Calculated properties

Crystal  Symmetry  Functional  Result
Fe3Co2  P4/mmm  r2SCAN  volume 11.5 Å³ per atom
TaNbC  #12  r2SCAN  electronic density of states at the Fermi level N(E_F) 0.23 per eV per atom